First-principles data

Compound & Symmetry & Functional & Remark & Magnetic moment [μB/formula unit] \\
\hline
Ruddlesden-Popper ZrBa$_{2}$O$_{4}$ & - & DFT-r2SCAN & - & 0.00 \\
VHfCN & P4/mmm & LDA (VWN) & doubtful & 0.00 \\